cobalt(II) sulfate (Cmcm, no. 63) by r2SCAN+U -> site magnetic moment (max.) 2.62 μ_B, net magnetization 0.00 T, energy change from FM to the most stable non-FM ordering -7 meV per magnetic atom [measured: ordered moment 3.3 μB (α, for Co, 4.2 K)]
Zn9Mn3(PO4)8 (P-1, no. 2) by r2SCAN+U (remark: the magnetic order is undecided) -> site magnetic moment (max.) 4.23 μ_B, net magnetization 0.09 T, energy change from FM to the most stable non-FM ordering -1 meV per magnetic atom
Co4Ga3Ge (R3, no. 146) by r2SCAN meta-GGA -> site magnetic moment (max.) 0.98 μ_B, net magnetization 0.38 T, absolute value of the spin polarization at EF 72 %, energy change from FM to the most stable non-FM ordering 14 meV per magnetic atom
double perovskite barium nickel tungstate by r2SCAN+rVV10 -> site magnetic moment (max.) 1.67 μ_B, net magnetization 0.00 T, energy change from FM to the most stable non-FM ordering -22 meV per magnetic atom [measured: ordered moment 2.3 μB (perovskite, for Ni, neutron diffraction)]
MnZr3N5 (P21/c, no. 14) by r2SCAN meta-GGA (remark: the magnetic order is undecided) -> site magnetic moment (max.) 3.32 μ_B, net magnetization 0.00 T, absolute value of the spin polarization at EF 0.00 %, energy change from FM to the most stable non-FM ordering -3 meV per magnetic atom
Ca3MnO4 (C2/m, no. 12) by r2SCAN+U -> site magnetic moment (max.) 4.34 μ_B, net magnetization 0.00 T, energy change from FM to the most stable non-FM ordering -3 meV per magnetic atom
MoNi8 (I4/mmm, no. 139) by r2SCAN meta-GGA -> site magnetic moment (max.) 0.34 μ_B, net magnetization 0.21 T, absolute value of the spin polarization at EF 53 %, energy change from FM to the most stable non-FM ordering 8 meV per magnetic atom
RbVF3 (Pm-3m, no. 221) by r2SCAN+U -> site magnetic moment (max.) 2.28 μ_B, net magnetization 0.00 T, energy change from FM to the most stable non-FM ordering -32 meV per magnetic atom